r2SCAN meta-GGA predicts that ScTiBeSi2 [P4/mbm] has a unit-cell volume (20 atoms) of 299.2 Å³.
optB88-vdW predicts that VMo2 [I4/mmm] has a unit-cell volume (Z = 2) of 89.98 Å³.
r2SCANh predicts that LaNi12B6 [Cmc2_1] has a cell volume V (Z = 4) of 764.6 Å³.
DFT-LDA gives HgZnSSe [P3m1] a volume of the unit cell (12 atoms) of 277.3 Å³.
r2SCAN+D4 predicts that AlGa2PAs2 [I-4m2] has a cell volume V of 260.3 Å³ and a number of atoms in the cell of 12.
DFT (PBEsol) predicts that RbSbO2 [C2/c] has a unit cell volume of 332.0 Å³ and a number of atoms in the cell of 16.
DFT (PBE) predicts that Ru2Ni2Cu3Al7 [P4mm] has a unit-cell volume (Z = 1) of 183.6 Å³.
r2SCAN+rVV10 gives ordered Nd2Te0.5Se2.5 [P2_1/m] a unit cell volume of 548.4 Å³ and a number of atoms in the cell of 20.